DFT results

Task: estimate the r2SCAN and r2SCAN+rVV10 result for tetragonal Ba4In2Te2Se5 (space group No. 127).
Answer: electronic permittivity 6.29, ionic permittivity 7.22, refractive index 2.51, birefringence 0.150, reflectance below the gap 0.185 and electronic polarisability 63.9 Å³ per formula unit

Task: estimate the r2SCAN meta-GGA result for monoclinic LaScGeO5 (space group No. 15).
Answer: electronic permittivity 3.86, ionic permittivity 17.5, refractive index 1.96, birefringence 0.103, reflectance below the gap 0.106 and electronic polarisability 12.6 Å³ per formula unit

Q: What does HSE06 hybrid DFT give for cubic Pt2Sc2O7 (space group No. 227)?
A: The electronic permittivity is 5.99, the refractive index is 2.45, the birefringence is 0.000, the reflectance below the gap is 0.176 and the electronic polarisability is 17.9 Å³ per formula unit.

Q: What does r2SCAN meta-GGA give for monoclinic La2ScRhO6 (space group No. 14)?
A: The electronic permittivity is 5.56, the ionic permittivity is 17.4, the refractive index is 2.36, the birefringence is 0.023, the reflectance below the gap is 0.163 and the electronic polarisability is 18.5 Å³ per formula unit.

Q: What does r2SCAN meta-GGA give for orthorhombic YAgSnS4 (space group No. 74)?
A: The electronic permittivity is 7.58, the ionic permittivity is 6.50, the refractive index is 2.75, the birefringence is 0.052, the reflectance below the gap is 0.218 and the electronic polarisability is 27.5 Å³ per formula unit.

Task: estimate the HSE06 hybrid DFT result for Ba2CoMoO6 (space group Fm-3m).
Answer: electronic permittivity 4.94, refractive index 2.22, birefringence 0.000, reflectance below the gap 0.144 and electronic polarisability 18.0 Å³ per formula unit

Task: estimate the r2SCAN+U and HSE06 result for rhombohedral Tl2Nb6VCl18 (space group No. 148).
Answer: electronic permittivity 5.05, ionic permittivity 7.00, refractive index 2.25, birefringence 0.050, reflectance below the gap 0.148 and electronic polarisability 85.0 Å³ per formula unit

Q: What does HSE06 hybrid DFT give for AgGaMo2O8 (space group P-3m1)?
A: The electronic permittivity is 3.44, the refractive index is 1.85, the birefringence is 0.107, the reflectance below the gap is 0.090 and the electronic polarisability is 18.8 Å³ per formula unit.

Q: What does HSE06 hybrid DFT give for monoclinic LiDyP4O12 (lithium dysprosium tetraphosphate) (space group No. 15)?
A: The electronic permittivity is 2.55, the refractive index is 1.60, the birefringence is 0.019, the reflectance below the gap is 0.053 and the electronic polarisability is 17.9 Å³ per formula unit.

Q: What does r2SCAN meta-GGA give for triclinic Ag2CdZn3Ga2S8 (space group No. 1)?
A: The electronic permittivity is 5.74, the ionic permittivity is 3.02, the refractive index is 2.40, the birefringence is 0.031, the reflectance below the gap is 0.169 and the electronic polarisability is 49.7 Å³ per formula unit.

Q: What does r2SCAN meta-GGA give for orthorhombic LiGaS2 (lithium thiogallate) (space group No. 33)?
A: The electronic permittivity is 4.54, the lowest optical vibration at Γ is 79 cm⁻¹, the highest vibration at Γ, with the longitudinal shift is 442 cm⁻¹ and the mean frequency of the polar vibrations is 270 cm⁻¹.

Q: What does PBEsol+U give for triclinic CuFeP2O7 (space group No. 1)?
A: The electronic permittivity is 4.39, the ionic permittivity is 9.38, the refractive index is 2.10, the birefringence is 0.055, the reflectance below the gap is 0.125 and the electronic polarisability is 15.2 Å³ per formula unit.

Task: estimate the HSE06 hybrid DFT result for monoclinic Ba5TeS4 (space group No. 12).
Answer: electronic permittivity 4.55, refractive index 2.13, birefringence 0.008, reflectance below the gap 0.131 and electronic polarisability 44.7 Å³ per formula unit

Task: estimate the r2SCANh result for rhombohedral ZnGaPS (space group No. 160).
Answer: electronic permittivity 6.90, lowest optical vibration at Γ 79 cm⁻¹ and highest vibration at Γ, with the longitudinal shift 409 cm⁻¹

Q: What does r2SCAN+U and HSE06 give for maricite-type sodium manganese phosphate?
A: The electronic permittivity is 2.79, the ionic permittivity is 12.4, the refractive index is 1.67, the birefringence is 0.016, the reflectance below the gap is 0.063 and the electronic polarisability is 7.14 Å³ per formula unit.
Experimentally, it has a refractive index of 1.671 (natrophilite, at 589 nm, least principal value).

Q: What does HSE06 hybrid DFT give for tetragonal TlSn2Br5 (space group No. 140)?
A: The electronic permittivity is 5.48, the refractive index is 2.34, the birefringence is 0.203, the reflectance below the gap is 0.161 and the electronic polarisability is 35.0 Å³ per formula unit.

Task: estimate the HSE06 hybrid DFT result for Cs4In2S5 (space group P-1).
Answer: electronic permittivity 3.73, refractive index 1.93, birefringence 0.120, reflectance below the gap 0.101 and electronic polarisability 42.9 Å³ per formula unit

Q: What does r2SCAN and r2SCAN+rVV10 give for beta-gallium telluride?
A: The electronic permittivity is 8.43, the ionic permittivity is 1.64, the refractive index is 2.90, the birefringence is 0.414, the reflectance below the gap is 0.238 and the electronic polarisability is 10.3 Å³ per formula unit.
Experiment gives GaTe (C2/m) an electronic permittivity of 6.2.

Task: estimate the r2SCAN meta-GGA result for AgCuCdSiSe4 (space group I-4).
Answer: electronic permittivity 8.09, lowest optical vibration at Γ 35 cm⁻¹, highest vibration at Γ, with the longitudinal shift 414 cm⁻¹ and polar coupling factor 1/ε∞ − 1/ε0 0.0337

Task: estimate the HSE06 hybrid DFT result for anti-Ruddlesden-Popper Sr4Sb2O.
Answer: electronic permittivity 7.03, refractive index 2.65, birefringence 0.088, reflectance below the gap 0.204 and electronic polarisability 33.7 Å³ per formula unit

Q: What does HSE06 hybrid DFT give for monoclinic KTi2F7 (space group No. 10)?
A: The electronic permittivity is 2.35, the refractive index is 1.53, the birefringence is 0.032, the reflectance below the gap is 0.044 and the electronic polarisability is 9.84 Å³ per formula unit.

Q: What does r2SCAN meta-GGA give for monoclinic Na4MgSi2Se6 (space group No. 5)?
A: The electronic permittivity is 4.70, the ionic permittivity is 5.01, the refractive index is 2.17, the birefringence is 0.128, the reflectance below the gap is 0.136 and the electronic polarisability is 40.4 Å³ per formula unit.

Q: What does HSE06 hybrid DFT give for Er2O2S (space group P-3m1)?
A: The electronic permittivity is 4.56, the refractive index is 2.14, the birefringence is 0.013, the reflectance below the gap is 0.131 and the electronic polarisability is 10.2 Å³ per formula unit.

Task: estimate the HSE06 hybrid DFT result for monoclinic LaTaN3 (space group No. 8).
Answer: electronic permittivity 8.11, refractive index 2.85, birefringence 0.089, reflectance below the gap 0.231 and electronic polarisability 11.4 Å³ per formula unit